Q: What does r²SCAN+rVV10 give for CuAl2Te3I (Cm)?
A: The Bader partial charge averaged over Cu sites is 0.25 e, the Bader partial charge averaged over Al sites is 2.00 e, the Bader partial charge averaged over Te sites is -1.20 e and the Bader partial charge averaged over I sites is -0.66 e.